## WIr₂Co intermetallic [Amm2, No. 38]
HSE12s results
remark: other calculations of this phase find no net moment
net moment: 2.41 μB/formula unit

## TbIrSi₃ (terbium iridium silicide) [I4mm, No. 107]
DFT-PBE results
remark: 4f moments left out
total spin moment: 0.00 μB/formula unit

## Ba3RuFe2Se9 [P-3m1]
OFR2 results
remark: another spin order may be lower
total magnetic moment: 9.89 μB/formula unit

## Ge2SbTe4 [R-3m]
r2SCAN+rVV10 results
total magnetic moment: 0.00 μB/formula unit

## La₂ZnTiO₆ (lanthanum zinc titanium oxide) [P2₁/c, No. 14]
DFT (r2SCAN) results
total magnetic moment: 0.00 μB/formula unit

## LiBeP [R-3m]
r2SCAN+rVV10 results
total magnetic moment per formula unit: 0.00 μ_B

## Fr₂BaZn₃F₁₂ (francium barium zinc fluoride) [R-3m, No. 166]
DFT (r2SCAN) results
magnetic moment: 2.00 μB/formula unit

## La₂ZrTiO₄N₂ [Pc, No. 7]
DFT (r2SCAN) results
net moment: 0.00 μB/formula unit

## rhombohedral HgTiO₃ [R3c, No. 161]
r2SCAN+D4 results
total spin moment: 0.00 μB/formula unit

## SrNiF5 [P212121]
r2SCAN+U results
magnetic moment: 1.00 μB per formula unit

## Hf(CO₃)₂ [Pa-3, No. 205]
r2SCAN+rVV10 results
total magnetic moment per formula unit: 0.00 μ_B

## YUBi2 [P4/mmm]
PBEsol+SOC results
remark: another spin order may be lower
magnetic moment per formula unit: 2.22 μB

## Sr6AgGa [I4/mmm]
DFT (r2SCAN) results
net magnetic moment: 0.00 μB per formula unit

## Cs₂NdReN₄ (cesium neodymium rhenium nitride) [Pmn2₁, No. 31]
DFT (r2SCAN) results
remark: 4f moments left out
M_tot: 0.00 μB per formula unit

## Zn₂CrO₄ (zinc chromium oxide) [C2/c, No. 15]
DFT-PBEsol results
remark: another spin order may be lower
net moment: 2.00 μB/formula unit

## La₆Co₂Ge (lanthanum cobalt germanide) [Immm, No. 71]
DFT (r2SCAN) results
magnetic moment: 0.00 μB per formula unit

## LiMnAsO4 [Pnma]
DFT-PBE results
remark: not the ground state
total spin moment: 5.00 μB/formula unit

## rock-salt HoN
LAK results
remark: not the ground state
magnetic moment: 4.0 μB/formula unit

## LaZr₂W₃Os₃ intermetallic [P-3m1, No. 164]
DFT (r2SCAN) results
total spin moment: 0.00 μB/formula unit

## Mo₂IrCo₅ intermetallic [Amm2, No. 38]
SCAN results
remark: other calculations of this phase find no net moment
total spin moment: 3.90 μB/formula unit

## CoGa₂O₄ (cobalt gallium oxide) [Fd-3m, No. 227]
DFT (r2SCAN) results
total magnetic moment per formula unit: 0.00 μ_B

## Ag₁₆Mg₇CdGe₈O₃₂ [I-4, No. 82]
DFT (r2SCAN) results
total spin moment: 0.00 μB/formula unit

## Mg2MnGaO5 [Ima2]
DFT (r2SCAN) results
magnetic moment: 0.00 μB/formula unit

## Mg₃Mn₃Se₂Te₄ [P3m1, No. 156]
PBEsol+U+SOC results
remark: another spin order may be lower
total magnetic moment per formula unit: 15.0 μ_B

## UPdSn intermetallic [P6₃/mmc, No. 194]
TASK results
remark: other calculations of this phase find no net moment
total spin moment per formula unit: 3.2 μB

## Na2LuYS4 [R-3m]
DFT (r2SCAN) results
total magnetic moment per formula unit: 0.00 μ_B

## LaRhSb (lanthanum rhodium antimonide) [Pnma, No. 62]
r2SCAN+rVV10 results
magnetic moment: 0.00 μB/formula unit

## VCoSb (vanadium cobalt antimonide) [F-43m, No. 216]
r2SCAN+rVV10 results
magnetic moment per formula unit: 1.00 μB

## PBr₆Cl₁₁ [R3, No. 146]
r2SCAN+D3 results
total magnetic moment: 0.00 μB per formula unit

## Mn₄Fe₃Ni intermetallic [I4/mmm, No. 139]
HSE12s results
remark: another spin order may be lower
net magnetic moment: 24.0 μB per formula unit

## Tl2OsBr6 [I4/mmm]
r2SCAN+rVV10 results
magnetic moment: 0.00 μB/formula unit

## NaCl-type MgSe
hybrid DFT (HSE06) results
magnetic moment: 0.00 μB/formula unit